Simulation summary

1. CdZnTeSe (#9): r2SCAN+rVV10 shifted to the HSE06 gap n (λ = 589 nm, E nearly ⊥ ab) 2.90, nb(589 nm) 2.94, refractive index at 589 nm in a direction 8° from the a axis 2.94